DFT results

Sb substituting for Te (next to 1 Ga and 2 In) in a sheet of In2Ga4Te3S3 (16.7% Sb) was studied in r2SCAN meta-GGA, where its thickness between the outermost atoms equals 5.605 Å, its ⟨d⟩ from the doped site to its 3 NNs equals 2.799 Å and its relative change in area per atom equals -1.433 %.